DFT results

compound & space group & functional & largest sphere-integrated spin magnetic moment [Bohr magnetons] \\
\hline
Ti$_{9}$Fe$_{2}$Ru$_{18}$B$_{8}$ & P4/mbm, #127 & DFT-r2SCAN & 3.14 \\